DFT results

PBEsol run on BaFeSi3, (100) film, about 8 Å thick (on the ordered crystal's own axes) finished: D(E) averaged from about 0.2 eV below to about 0.2 eV above E_F = 0.820 states/eV per atom, DOS spin polarization near E_F = -28.33 %, largest atomic spin magnetic moment = 2.093 μ_B
r2SCAN+U+rVV10 run on KNiFe₂Cl₈ (space group C2/m) finished: absolute value of the nuclear quadrupole coupling constant of nickel = 7.83 MHz, Ni NQR frequency ν_NQR (highest line) = 3.93 MHz, main component V_zz of the EFG tensor at Fe = 11.4 ×10²¹ V/m², η_Q(Fe) = 0.37
r2SCAN run on Ca2Ir4Ge3As (space group P-4m2) finished: absolute value of the nuclear quadrupole coupling constant of arsenic = 47.8 MHz, As NQR frequency ν_NQR (highest line) = 23.9 MHz
r2SCAN run on ditantalum boride (space group I4/m) finished: formation enthalpy = -0.60 eV per atom
r2SCAN run on AgCuAs2O6 (space group C2/c) finished: main component V_zz of the EFG tensor at As = -15.5 ×10²¹ V/m², η_Q(As) = 0.47, absolute value of the nuclear quadrupole coupling constant of arsenic = 117 MHz, As NQR frequency ν_NQR (highest line) = 60.4 MHz
r2SCAN+U run on AgMgCrCl₆ (space group P3̄1c) finished: energy above hull (E_hull) = 9 meV per atom, crystal density = 3.28 g cm⁻³
r2SCAN run on wurtzite indium mononitride finished: minimum optical phonon frequency ω_min at the Γ point (imaginary modes negative) = 87.01 1/cm
r2SCAN+rVV10 run on SrAs₂O₄ (space group C2) finished: electron effective mass m* (in-plane) = 1.1 m_e, m*_DOS (electrons) = 2.6 m_e, effective DOS N_c (T = 300 K) = 1e+20 cm⁻³, energy separation to the next conduction band = 0.08 eV, effective mass of holes = 2.9 m_e, in-plane hole mass = 3.8 m_e
r2SCAN+U run on NiAl2O4 (space group Imma) finished: Pugh's ratio B/G = 1.90, longitudinal speed of sound = 9.24 km/s, shear sound velocity = 5.14 km/s, Debye-averaged speed of sound = 5.73 km/s, Debye temperature θ_D = 811 K, minimum lattice thermal conductivity = 2.5 W/(m K)
r2SCAN+U run on Cu₃Fe₄V₆O₂₄ (space group P1) finished: C24 = 3.9 GPa, C25 = -6.5 GPa, C26 = 0.6 GPa, C34 = -5.5 GPa, C35 = -6.6 GPa, C36 = 1.3 GPa
r2SCAN run on Nb₅Pd₄P₄ (space group I4/m) finished: DOS(E_F) = 0.41 per eV per atom
G0W0 with the Bethe-Salpeter equation (from r2SCAN) run on lutetium orthotantalate (space group P2/c) finished: lowest G₀W₀-BSE excitation energy at Q = 0 = 5.65 eV, computed binding energy of the exciton associated with the optical gap = 1.11 eV
r2SCAN+rVV10 run on Ag2Al2Te3Se (space group C2) finished: hole mass 28° off the ab-plane normal = 0.29 m_e, effective hole mass parallel to b = 0.73 m_e, valence-band hole effective mass at an angle of 28° to a = 1.5 m_e
r2SCAN run on SrTiAsF (space group P4/nmm) finished: imaginary part of the interband dielectric function at 3 eV = 5.2, imaginary part of the interband dielectric function at 5 eV = 6.2
r2SCAN run on KScNb₆Cl₁₈ (space group R3) finished: main component V_zz of the EFG tensor at K = -0.07 ×10²¹ V/m², η_Q(K) = 0.00, absolute value of the nuclear quadrupole coupling constant of potassium = 0.102 MHz, K NQR frequency ν_NQR (highest line) = 0.051 MHz, main component V_zz of the EFG tensor at Sc = -0.23 ×10²¹ V/m², η_Q(Sc) = 0.00
r2SCAN run on Ca₂Rh₅B₄ (space group Fmmm) finished: one-dimensional r.m.s. amplitude of vibration of calcium atoms at 0 K = 0.051 Å, one-dimensional r.m.s. amplitude of vibration of rhodium atoms at 0 K = 0.033 Å, one-dimensional r.m.s. amplitude of vibration of boron atoms at 0 K = 0.061 Å
r2SCAN+rVV10 run on C₅H₄NI (space group Fdd2) finished: energy above hull (E_hull) = 351 meV per atom, cohesive energy of the solid = 4.84 eV per atom, crystal density = 2.43 g cm⁻³, formation energy per atom including spin-orbit coupling = 0.080 eV per atom
r2SCAN+U run on Mg3Cr2Si3O12 (space group Ia-3d) finished: formation enthalpy = -2.92 eV per atom
r2SCAN run on Ce₃CuSiS₇ (space group P6₃), T = 600 K finished: cutoff frequency for 50% of the phonon heat transport in 100 nm grains = 42 1/cm, cutoff frequency for 90% of the phonon heat transport in 100 nm grains = 111 1/cm
r2SCAN run on MoRh6Ga (space group P4/mmm) finished: Re(ε) at 633 nm = -0.95, imaginary dielectric function ε_2(633 nm) = 57
PBEsol run on SrPd₂In (space group Pmma), -2% isotropic strain within the (001) plane finished: computed band gap = 0.00 eV
r2SCAN+rVV10 run on lithium hexachloroniobate (space group R3̄) finished: volume = 22.9 Å³ per atom
r2SCAN+U+rVV10 run on HfTiI6 (space group C2/m) finished: a-axis hole mass m_h,a = 4.9 m_e, effective hole mass parallel to b = 7.7 m_e
BEEF-vdW run on LaY₂O₄I (space group P4/mmm) finished: G_Hill = 17.35 GPa, Young's modulus E in the Hill approximation = 47.31 GPa, c11 = 159.4 GPa, c12 = 55.14 GPa, c13 = 18.84 GPa